Simulation summary

Crystal, Space group, System, Functional, Remark, Barrier for holes from cubic SiC by HSE06 [eV]
TbSeO3F, "P21/m, no. 11", (100) slab, "band alignment (HSE06, as a correction to r²SCAN)", about 0.5 eV more on a face of like energy; 4f levels left out, 1.54